Calculated properties

In$_{4}$Ca$_{2}$SrO$_{9}$ (R32, No. 155)
functional: DFT (PBEsol)
cell volume (hexagonal axes, 48 atoms): 673.4 Å³
volume per atom: 14.03 Å³

CsCu2Br3 (Cmcm)
functional: DFT (PBEsol)
unit cell volume (Z = 4): 669.4 Å³

AlZnSbTe (P222$_{1}$, No. 17)
functional: r2SCAN+rVV10
conventional cell volume: 229.8 Å³
number of atoms in the cell: 8

AgY$_{2}$Mg (P4mm, No. 99)
functional: DFT (r2SCAN)
volume of the conventional unit cell (4 atoms): 102.7 Å³